Simulation summary

CuGaAlO2(PO4) [Cc, No. 9] was studied in the study of doping limits (r²SCAN, against HSE06's band edges), where its p-type dopability limit above the valence band edge equals -1.09 eV and its n-type pinning energy below the CBM equals 1.56 eV.